Simulation summary

Crystal  Space group  Functional  Result
K2NaCoF6  Immm  r2SCAN+U  energy above the ground-state hull 0.0 meV atom⁻¹
Y3BS6  Cmc21  r²SCAN  energy above the ground-state hull 49 meV atom⁻¹; cohesive energy 5.51 eV/atom; ρ 3.62 g/cc
CdBe4Te5  I-4m2  r2SCAN+rVV10  energy above the ground-state hull 34 meV atom⁻¹; cohesive energy 3.38 eV/atom; ρ 5.31 g/cc; SOC-corrected formation energy -0.428 eV/atom
MgCdCl4  C2/m  r2SCAN+rVV10  energy above the ground-state hull 10 meV atom⁻¹; cohesive energy 3.22 eV/atom; ρ 3.29 g/cc
K2InPuCl6  P21/c  r2SCAN+rVV10  energy above the ground-state hull 64 meV atom⁻¹; cohesive energy 3.71 eV/atom; ρ 3.49 g/cc; SOC-corrected formation energy -2.093 eV/atom
Li2CuP4O12  P-1  r2SCAN+U  energy above the ground-state hull 12 meV atom⁻¹; ρ 2.90 g/cc
C3H7N9O  P21/c  r2SCAN+rVV10  energy above the ground-state hull 257 meV atom⁻¹; cohesive energy 4.34 eV/atom; ρ 1.70 g/cc
MgZnS2  R3m  r²SCAN  energy above the ground-state hull 34 meV atom⁻¹; cohesive energy 3.57 eV/atom; ρ 3.03 g/cc
MnInGaO4  Imma  r2SCAN+U  energy above the ground-state hull 52 meV atom⁻¹; ρ 6.09 g/cc
CdMnSnCl6  P-31c  r2SCAN+U+rVV10  energy above the ground-state hull 27 meV atom⁻¹; ρ 3.60 g/cc; SOC-corrected formation energy -1.346 eV/atom
Cs2NaBiBr6  P21/c  r2SCAN+rVV10  energy above the ground-state hull 5 meV atom⁻¹; cohesive energy 2.98 eV/atom; ρ 4.48 g/cc; SOC-corrected formation energy -1.525 eV/atom
Ba2BiV3O11  P21/c  r²SCAN  energy above the ground-state hull 0.0 meV atom⁻¹; cohesive energy 5.77 eV/atom; ρ 5.12 g/cc; SOC-corrected formation energy -2.701 eV/atom